Computed values

Ag3Cd2 (C2/m) was studied in DFT (r2SCAN), where its cell volume equals 184.2 Å³ and its number of atoms in the cell equals 10.

Within PET-MAD-S 1.6 (machine-learned potential), WMoO6 (R3m) is found to have a unit cell volume (hexagonal axes, 24 atoms) of 339.7 Å³.

In3Ga3NSb5 (Pmm2, no. 25) was studied in DFT-PBEsol, where its volume of the conventional unit cell (12 atoms) equals 283.2 Å³ and its volume per atom equals 23.60 Å³.

Hf2Se3Te (P-3m1) was studied in r²SCAN+D3(BJ), where its unit cell volume equals 315.7 Å³ and its number of formula units Z equals 2.

Within optB88-vdW, RhZnBi4 (P4/mmm) is found to have a unit cell volume (Z = 1) of 171.9 Å³.

Cr2CoAl (F-43m) was studied in MACE-MPA-0 (machine-learned potential), where its unit cell volume (16 atoms) equals 190.4 Å³.

Within DFT (r2SCAN), Nb3MnIr4 (Pmma) is found to have a cell volume (16 atoms) of 246.7 Å³ and a volume per atom of 15.42 Å³.

columbium carbide (NbC) (P-6m2, no. 187) was studied in DFT-PBEsol, where its volume of the conventional unit cell (2 atoms) equals 22.70 Å³.

Na2LiSb (F-43m, no. 216) was studied in DFT-PBEsol, where its volume of the conventional unit cell equals 362.0 Å³, its number of atoms in the cell equals 16 and its volume per atom equals 22.63 Å³.

perite (PbBiO2Cl) was studied in r²SCAN+D4, where its unit cell volume (Z = 4) equals 389.0 Å³.

Within DFT (r2SCAN), Ca2Sc4As3O2 (I4/mmm) is found to have a unit cell volume of 413.2 Å³ and a number of atoms in the cell of 22.

Within DFT (LDA), Y2CuPt (Fm-3m, no. 225) is found to have a unit cell volume (Z = 4) of 314.6 Å³.

Sn2BiSbTe5 (P1) was studied in PET-MAD-S 1.6 (machine-learned potential), where its unit cell volume equals 625.2 Å³ and its number of atoms in the cell equals 18.

Pd2Cu5 (C2/c, no. 15) was studied in DFT-PBEsol, where its volume of the unit cell (Z = 4) equals 348.5 Å³ and its volume per atom equals 12.45 Å³.

half-Heusler ZrPdPb (F-43m) was studied in DFT (LDA) (remark: doubtful: the cell isn't fully relaxed), where its volume of the unit cell (12 atoms) equals 253.3 Å³ and its volume per atom equals 21.11 Å³.

CaAl2Ge2 (P-3m1, no. 164) was studied in PET-OMat-S (machine-learned potential), where its cell volume equals 109.7 Å³ and its number of formula units Z equals 1.

marcasite-type iron diselenide (Pnnm, no. 58) was studied in DFT-PBE, where its unit-cell volume equals 100.4 Å³ and its number of formula units Z equals 2.

Pt4Se (P-421c) was studied in PET-OMat-S (machine-learned potential), where its cell volume (Z = 2) equals 165.5 Å³.

Within DFT (r2SCAN), InGa2AlO6 (P2_1/c, no. 14) is found to have a conventional cell volume of 443.2 Å³ and a number of formula units Z of 4.

Within rVV10, PtTiTe3S (P3m1) is found to have a volume of the conventional unit cell (6 atoms) of 155.5 Å³.

LaFe2Pb2 (I4/mmm, no. 139) was studied in SevenNet-0 (machine-learned potential), where its cell volume V (10 atoms) equals 216.8 Å³.

Within DFT (r2SCAN), GaAlSe3 (Cc, no. 9) is found to have a unit cell volume (20 atoms) of 507.4 Å³ and a volume per atom of 25.37 Å³.

Within DFT (r2SCAN), W2CoPt2Si4 (P3m1) is found to have a cell volume of 141.7 Å³ and a number of atoms in the cell of 9.

Rh2VO6 (P4_2/mnm, no. 136) was studied in DFT (r2SCAN), where its conventional cell volume equals 182.9 Å³, its number of atoms in the cell equals 18 and its volume per atom equals 10.16 Å³.

PbTa2S3 (P-6m2, no. 187) was studied in r²SCAN+rVV10, where its conventional cell volume equals 117.1 Å³ and its number of formula units Z equals 1.

Within r²SCAN+U+rVV10, TlMoCl6 (R-3, no. 148) is found to have a volume of the unit cell (hexagonal axes) of 575.8 Å³, a number of atoms in the cell of 24 and a volume per atom of 23.99 Å³.

Ba6MgHg (I4/mmm) was studied in DFT-PBEsol, where its cell volume (16 atoms) equals 761.5 Å³.

Within DFT-PBE, LaIr2Ga2 (I4/mmm, no. 139) is found to have a unit cell volume (Z = 2) of 191.4 Å³.

Within DFT (r2SCAN), Ta5W2 (R-3m) is found to have a volume of the conventional unit cell (hexagonal axes, Z = 3) of 363.9 Å³.

Within DFT (r2SCAN), Ba2Sr2Hg3O7 (R-3m) is found to have a cell volume (hexagonal axes, 42 atoms) of 896.7 Å³.

Au2WS4 (P-42m) was studied in PET-OMat-S+D3(BJ) (machine-learned potential), where its volume of the unit cell equals 169.8 Å³ and its number of atoms in the cell equals 7.

Ba2CrSO6 (I4/mmm) was studied in PBE+U, where its volume of the conventional unit cell (20 atoms) equals 253.8 Å³.